Computed values

LDA predicts that Al$_{2}$CS [I$\bar{4}$2d, No. 122] (compare: mixture) has a band gap calculated within the local density approximation of 1.55 eV.